[r²SCAN] tetragonal TiSCl (space group No. 119): conventional cell volume = 501.8 Å³, number of atoms in the cell = 24
[rev-vdW-DF2] monoclinic zirconium(IV) iodide (ZrI4) (space group No. 13): conventional cell volume = 403.9 Å³, number of formula units Z = 2
[PET-OMAD-S (machine-learned potential)] PbZn3Se3Te (space group Imm2): conventional cell volume = 832.8 Å³, number of formula units Z = 4, volume per atom = 26.03 Å³
[AM05] diamond cubic elemental silicon: conventional cell volume (8 atoms) = 160.7 Å³, volume per atom = 20.09 Å³
[r2SCAN+U] monoclinic manganese dihydrogen pyrophosphate (MnH2P2O7) (space group No. 15): conventional cell volume = 517.9 Å³, number of formula units Z = 4
[r²SCAN] monoclinic InAlGaB2N5 (space group No. 8): conventional cell volume = 188.6 Å³, number of atoms in the cell = 20
[GGA-PBEsol] triclinic Ga2CuAgTe3Se (space group No. 1): conventional cell volume (Z = 1) = 214.7 Å³
[HSE06] rhombohedral rubidium hexachlorohafnate (Rb2HfCl6) (space group No. 148): conventional cell volume (hexagonal axes) = 824.3 Å³, number of atoms in the cell = 27, volume per atom = 30.53 Å³